According to r²SCAN+rVV10 shifted to the HSE06 gap, Ge3H (R-3m) has a refractive index for 589 nm light polarised normal to the c axis of 4.52 and a refractive index n in the crystallographic c direction at λ = 589 nm of 3.14.
At the r²SCAN shifted to the HSE06 gap level, Na<sub>2</sub>NdDyS<sub>4</sub> (P2/m, #10) shows a refractive index at 589 nm normal to the ab plane of 2.24, a n<sub>b</sub>(589 nm) of 2.39 and a n (E ∥ a, λ = 589 nm) of 2.40.
According to r²SCAN shifted to the HSE06 gap, LiBiIn<sub>2</sub>O<sub>6</sub> (R3, #146) has a refractive index for 589 nm light polarised normal to the c axis of 2.18 and a refractive index n in the crystallographic c direction at λ = 589 nm of 2.15.
According to r²SCAN+rVV10 shifted to the HSE06 gap, C<sub>38</sub>H<sub>30</sub>Ge<sub>2</sub>O<sub>2</sub>Pt (P-1, #2) has a n (λ = 589 nm, E at 12° to c) of 1.90, a principal refractive index at 589 nm (37° from a) of 1.93 and a principal refractive index at 589 nm (57° from a) of 2.00.
At the r²SCAN shifted to the HSE06 gap level, GaCr<sub>3</sub>TiSe<sub>8</sub> (R3m, #160) shows a refractive index for 589 nm light polarised normal to the c axis of 4.16 and a refractive index n in the crystallographic c direction at λ = 589 nm of 3.58.
At the r²SCAN shifted to the HSE06 gap level, Gd<sub>3</sub>NCl<sub>6</sub> (P-1, #2) shows a n (λ = 589 nm, E at 49° to c) of 1.92, a n (λ = 589 nm, E at 55° to c) of 1.94 and a principal refractive index at 589 nm (31° from a) of 1.95.
According to r²SCAN+rVV10 shifted to the HSE06 gap, C<sub>12</sub>H<sub>9</sub>BrCl<sub>2</sub>N<sub>2</sub>O<sub>4</sub> (P-1, #2) has a n (λ = 589 nm, E at 26° to c) of 1.67, an index of refraction at 21° to the b-axis for a wavelength of 589 nm of 1.85 and a principal refractive index at 589 nm (32° from a) of 1.92.
According to r²SCAN+rVV10 shifted to the HSE06 gap, C<sub>8</sub>H<sub>18</sub>N<sub>12</sub> (P-1, #2) has a n (λ = 589 nm, E at 36° to c) of 1.54, a principal refractive index at 589 nm (23° from a) of 1.74 and an index of refraction at 49° to the b-axis for a wavelength of 589 nm of 1.74.